First-principles data

r2SCAN+D3(BJ) run on Al₃GaTeSe₂S in #6 finished: volume of the unit cell (8 atoms) = 206.4 Å³
DFT-r2SCAN run on DyCu₄Al₈ intermetallic in #139 finished: conventional cell volume = 388.2 Å³, number of formula units Z = 2
PET-OMat-S (machine-learned potential) run on lanthanum iron oxide La₂FeO₄ in #139 finished: unit-cell volume (Z = 2) = 194.9 Å³
r2SCAN+rVV10 run on iron tin selenide Fe₄SnSe₉ in #2 finished: unit cell volume = 997.4 Å³, number of formula units Z = 4, volume per atom = 17.81 Å³
DFT-r2SCAN run on rubidium vanadium oxide Rb₂V₄O₉ in #5 finished: unit cell volume = 476.4 Å³, number of atoms in the cell = 30
DFT-r2SCAN run on actinium copper selenide AcCuSe₂ in #14 finished: volume of the unit cell (Z = 4) = 402.2 Å³
DFT-r2SCAN run on rhombohedral elemental bismuth finished: volume of the unit cell (hexagonal axes) = 220.1 Å³, number of atoms in the cell = 6
DFT-HSE06 run on Ba2PtCoSb2 in P-6m2 (remark: doubtful) finished: unit cell volume (Z = 1) = 180.0 Å³
DFT-r2SCAN run on magnesium zinc oxide MgZnO₂ in #156 finished: unit cell volume (4 atoms) = 47.24 Å³, volume per atom = 11.81 Å³
DFT-HSE06 run on CMn₂ in #164 finished: volume of the unit cell (Z = 1) = 33.21 Å³, volume per atom = 11.07 Å³
PET-OMAD-S (machine-learned potential) run on HgZn4Se4Te in Imm2 finished: volume of the conventional unit cell = 493.2 Å³, number of formula units Z = 2, volume per atom = 24.66 Å³
AM05 run on Hg₂Mg₂S₃Se in #156 finished: conventional cell volume (8 atoms) = 200.9 Å³
DFT-r2SCAN run on yttrium scandium niobium nitride YScNbN₃ in #156 finished: unit cell volume (Z = 1) = 71.94 Å³
r2SCAN+rVV10 run on lithium copper indium sulfide LiCuIn₂S₄ in #82 finished: unit cell volume = 345.8 Å³, number of atoms in the cell = 16
MS-B86bl run on strontium platinum zinc nitride Sr₂PtZnN in #123 finished: cell volume = 116.3 Å³, number of atoms in the cell = 5, volume per atom = 23.25 Å³
r2SCANh run on ilmenite-type cobalt metatitanate finished: unit cell volume (hexagonal axes) = 305.4 Å³, number of atoms in the cell = 30
PET-OMat-S (machine-learned potential) run on TiTa3NbC5 in Imm2 finished: unit cell volume = 221.8 Å³, number of atoms in the cell = 20
DFT-PBEsol run on scheelite SrWO4 in I41/a finished: unit-cell volume = 345.3 Å³, number of formula units Z = 4
SevenNet-l3i5 (machine-learned potential) run on Ti2NbVO8 in Immm finished: unit-cell volume (Z = 2) = 268.1 Å³
r2SCAN+D4 run on Si4Se7S in P3m1 finished: conventional cell volume = 255.9 Å³, number of formula units Z = 1
DFT (LDA) run on LiRhAl₂ intermetallic in #225 finished: volume of the unit cell (Z = 4) = 209.7 Å³, volume per atom = 13.11 Å³
DFT-HSE06 run on cubic perovskite SrTaO₃ finished: cell volume = 65.20 Å³, number of formula units Z = 1, volume per atom = 13.04 Å³
DFT-r2SCAN run on Sc₂GaAl intermetallic in #225 finished: unit cell volume = 302.4 Å³, number of formula units Z = 4, volume per atom = 18.90 Å³
DFT-r2SCAN run on BaPdPb6 in I4/m finished: unit-cell volume (Z = 4) = 1029 Å³
r2SCAN+rVV10 run on sodium magnesium phosphide NaMg₄P₃ in #123 finished: unit cell volume (8 atoms) = 179.0 Å³, volume per atom = 22.38 Å³
DFT-r2SCAN run on NbPd intermetallic in #51 finished: volume of the conventional unit cell (4 atoms) = 64.63 Å³, volume per atom = 16.16 Å³
SevenNet-l3i5 (machine-learned potential) run on monoclinic HfO2 in P21/c finished: cell volume V = 140.3 Å³, number of formula units Z = 4, volume per atom = 11.69 Å³
DFT-PBE run on Ni₃Fe intermetallic in #139 finished: unit cell volume = 88.76 Å³, number of atoms in the cell = 8
PBEsol, at 300 K with vibrations, on the crystal relaxed again in that run on calcite-type zinc(II) carbonate finished: volume of the conventional unit cell (hexagonal axes) = 283.8 Å³, number of formula units Z = 6
DFT-PBE run on tantalum niobium germanide Ta₂NbGe₆ in #21 finished: unit-cell volume = 295.5 Å³, number of formula units Z = 2, volume per atom = 16.41 Å³
r2SCAN+rVV10 run on lithium barium bromide LiBaBr₃ in #221 finished: cell volume (5 atoms) = 135.1 Å³
PET-MAD-S 1.6 (machine-learned potential) run on stannite Cu₂CdSiTe₄ in #121 finished: conventional cell volume = 448.6 Å³, number of atoms in the cell = 16